DFT results

Sc3Ru2 [#139] by r²SCAN => electric field gradient V_zz at Ru 2.61 ×10²¹ V/m², EFG asymmetry (Ru) 0.00, unsigned quadrupole coupling constant (QCC) of Ru 29.0 MHz, frequency of the uppermost Ru NQR line 8.69 MHz
Sc2Pd5Bi3 [#7] by r²SCAN+rVV10 => mean atomic volume 20.8 Å³/atom
KAgReCl6 [#163] by r²SCAN+rVV10 => electron DOS mass m_de 8.4 m0, effective density of states in the conduction band at 300 K 6.1e+20 per cm³, energy distance to the next-lowest conduction band with the same spin orientation 0.00 eV, m_h* 9.4 m0, DOS effective mass m*_DOS (holes) 8.0 m0, N_v at 300 K 5.7e+20 per cm³
zinc-blende CdTe [#216], Li on the Cd site by HSE06 => trap level E_t − E_v (0/−1) 0.07 eV, trap depth E_c − E_t (0/−1) 1.50 eV; vs lab value: CdTe (F-43m): defect level above the valence band = 57.8 meV, or 0.0578 eV (for Li, substitutional acceptor, photoluminescence)
PbInPuBr6 [#163] by r²SCAN+U => electric field gradient V_zz at Pb 3.07 ×10²¹ V/m², EFG asymmetry (Pb) 0.12, electric field gradient V_zz at In 0.39 ×10²¹ V/m², EFG asymmetry (In) 0.78, unsigned quadrupole coupling constant (QCC) of In 7.21 MHz, frequency of the uppermost In NQR line 1.14 MHz
ordered Ge0.5Si6.5C [#8], In on the Si site (site 1 of 10), 1-in-26 replacement by r²SCAN+SOC => D(E) averaged from about 0.4 eV below to about 0.4 eV above E_F 0.120 states/eV per atom
La2AlIrO6 [P21/c] by PBEsol => mean atomic volume 11.6 Å³/atom
Zr3NbC2N2 [#166] by r²SCAN => ρ(300 K) 23.0 μΩ-cm
Pd4PtAg4 [#139], +1% [001] uniaxial strain by PBEsol => D(E) averaged from about 0.2 eV below to about 0.2 eV above E_F 0.533 states/eV per atom, elastic strain energy 0.379 meV atom⁻¹, uniaxial stress (tension positive) 0.819 GPa
NpN2 [#225], 237Np Mössbauer spectroscopy by r²SCAN => δ_IS (Np, rel. to NpAl2) -39 mm/s
Ta2RuPtSn2 [#122], Sn vacancy by r²SCAN with HSE06 band edges (remark: further charges may be stable) => number of unpaired electrons in the +2 charge state 0.00, number of unpaired electrons in the +1 charge state 1, number of unpaired electrons in the 0 charge state 0.00, number of unpaired electrons in the -3 charge state 1
CsMgPdF5 [#74] by r²SCAN => convex hull distance ΔE_hull 7 meV atom⁻¹, E_coh 4.13 eV per atom, density 4.62 g/cm^3
HgBr [I4/mmm] by r²SCAN+rVV10 => in-plane (ab) electron effective mass 0.86 m0, electron effective mass m_e* along the c direction 0.16 m0
CoS [#216] by PBEsol => compression modulus 145 GPa
C5H7N3O3 [P21/c] by r²SCAN+rVV10 => formation enthalpy -0.20 eV per atom
Pd2PtBi6 [#162] by r²SCAN+rVV10 => avg. Bader charge (Pd) -0.56 e, avg. Bader charge (Pt) -0.83 e, avg. Bader charge (Bi) 0.33 e
SnSiCo6Ge4 [P6/mmm] by mBEEF (remark: doubtful: it includes the strain energy of another functional's geometry) => formation enthalpy -0.21 eV per atom
AlHfPtPd [#216] by HSE06 => D(E) averaged from about 0.2 eV below to about 0.2 eV above E_F 0.429 states/eV per atom, average Fermi velocity 6.042 10⁵ m/s
antiperovskite Na3OCl, Cl vacancy by DD-RSH-CAM => trap level E_t − E_v (+1/0) 4.45 eV, trap depth E_c − E_t (+1/0) 1.53 eV, trap level E_t − E_v (0/−1) 5.11 eV, trap depth E_c − E_t (0/−1) 0.87 eV
NaLi2Ba3H9 [P-3m1] by r²SCAN => phonon contribution to the Helmholtz free energy (T = 50 K) 99 meV atom⁻¹, phonon contribution to the Helmholtz free energy (T = 100 K) 97 meV atom⁻¹, phonon contribution to the Helmholtz free energy (T = 200 K) 88 meV atom⁻¹, phonon contribution to the Helmholtz free energy (T = 298 K) 75 meV atom⁻¹, phonon contribution to the Helmholtz free energy (T = 600 K) 3 meV atom⁻¹, phonon contribution to the Helmholtz free energy (T = 1000 K) -142 meV atom⁻¹
Sr(BF4)2 [#164] by r²SCAN+rVV10 => electron DOS mass m_de 0.72 m0, effective density of states in the conduction band at 300 K 1.5e+19 per cm³, energy distance from the lowest conduction band to the next 1.02 eV, m_h* 10 m0, DOS effective mass m*_DOS (holes) 14 m0, N_v at 300 K 1.4e+21 per cm³
Cs3Ag2PuCl8 [#12] by r²SCAN+rVV10 => convex hull distance ΔE_hull 79 meV atom⁻¹, E_coh 3.50 eV per atom, density 4.03 g/cm^3, formation enthalpy with spin-orbit coupling -1.858 eV per atom
MgBeSi2P4 [#82] by r²SCAN => frequency increase Δω of the highest Raman mode on a linear contraction of 1% 21.4 cm⁻¹
Sc3Ni2Zn [#123] by HSE06 => theoretical VBM–CBM gap 0.00 eV
TmPdAl (101) surface [#62], outermost layer TmPd, subsurface Tm by r²SCAN => surface energy per unit area 1.37 J m-2
FeNi6 (10-11) surface [#148], slab thickness = 8.2 Å by r²SCAN => D(E) averaged from about 0.2 eV below to about 0.2 eV above E_F 1.055 states/eV per atom, spin polarisation of the electronic states near the Fermi level -67.57 %, largest atomic spin magnetic moment 3.161 Bohr magnetons
Sr2La2CoFeO8 [#6] by r²SCAN+U => effective mass of holes in the b direction 2.1 m0, effective mass of holes in the a direction 2.4 m0, hole effective mass m_h* normal to the (001) plane 26 m0
tetragonal Ti3Ge (101) grown on hexagonal potassium phosphide (10-10) by r²SCAN+rVV10 (remark: this method failed a lab check: work of separation) => separation work 1.34 J m-2
Zr2TiSi2 [#127] by PBEsol => mean atomic volume 17.2 Å³/atom
CuZn2GaTe4 [#121], -1.6% isotropic strain within the (100) plane by r²SCAN => elastic strain energy 3.309 meV atom⁻¹, mean in-plane stress σ_∥ (positive = tensile) -1.212 GPa
SnMoO4 [I41md] by r²SCAN+U and HSE06 => total (electronic + ionic) dielectric constant 17.5
RbPtPaSe3 [Cmcm] by r²SCAN+rVV10 => m_e* along a 4.5 m0